Computed values

[r2SCAN] Ag2MgSiS4 (I-42m): electronic permittivity = 5.28, ionic permittivity = 2.42, refractive index = 2.30, birefringence = 0.144, reflectance below the gap = 0.155, electronic polarisability = 24.3 Å³ per formula unit
[HSE06] RbLiS (rubidium lithium sulfide) (P4/nmm): electronic permittivity = 3.49, refractive index = 1.87, birefringence = 0.033, reflectance below the gap = 0.092, electronic polarisability = 7.65 Å³ per formula unit